{"formula": "trigonal ZrS2(0001)/trigonal La2O2S(0001) junction", "xc": "r²SCAN+rVV10 with HSE06 band edges", "VBO (ZrS2 − La2O2S) [eV]": -0.452, "CBO (ZrS2 − La2O2S) [eV]": -2.86}